First-principles data

r2SCAN gives ScInN2 in Amm2 a unit cell volume of 290.5 Å³, a number of formula units Z of 6 and a volume per atom of 12.10 Å³.
r2SCAN gives orthorhombic Tl2O3 (thallium(III) oxide) in Fddd a cell volume of 1274 Å³ and a number of formula units Z of 16.
SG4 gives tetragonal AlO (aluminum monoxide) in I4/mmm a conventional cell volume of 102.4 Å³, a number of formula units Z of 4 and a volume per atom of 12.80 Å³.
HSE06 predicts that trigonal AuCuAg in P3m1 has a unit cell volume (3 atoms) of 47.92 Å³.
r2SCAN gives hexagonal ThCoNi4 in P-6m2 a cell volume V (6 atoms) of 82.56 Å³ and a volume per atom of 13.76 Å³.
PET-OMat-S (machine-learned potential) gives orthorhombic Ag2HgSnS2Se2 in Fmm2 a unit-cell volume (32 atoms) of 870.1 Å³.
RPBE predicts that PbSiO3 in P2/c has a unit cell volume (60 atoms) of 1002 Å³.
HSE06+D3 gives monoclinic MgGeO2(OH)2 in P2_1 a unit cell volume of 122.6 Å³ and a number of atoms in the cell of 16.
r2SCAN+rVV10 gives monoclinic GdAg3Cl6 in C2 a unit cell volume of 491.4 Å³, a number of atoms in the cell of 20 and a volume per atom of 24.57 Å³.
r2SCAN gives tetragonal Ca2Nb2O6F in I4_122 a cell volume V of 565.4 Å³, a number of atoms in the cell of 44 and a volume per atom of 12.85 Å³.
r2SCAN gives orthorhombic La2Cu2Ag in Immm a unit cell volume (10 atoms) of 224.0 Å³ and a volume per atom of 22.40 Å³.
PW91 predicts that cubic MoAg in Pm-3m has a conventional cell volume of 33.47 Å³, a number of formula units Z of 1 and a volume per atom of 16.74 Å³.
r2SCAN predicts that rhombohedral ScInO3 in R3c has a unit cell volume (hexagonal axes) of 369.6 Å³ and a number of formula units Z of 6.
r2SCAN gives tetragonal PaNpO6 in I4/mmm a unit-cell volume (16 atoms) of 296.5 Å³ and a volume per atom of 18.53 Å³.
HSE06+D3 gives trigonal Sc2SeS2 in P-3m1 a cell volume V of 100.1 Å³ and a number of atoms in the cell of 5.
PBE gives rhombohedral Cr3GeN in R-3m a volume of the unit cell (hexagonal axes, Z = 3) of 170.6 Å³.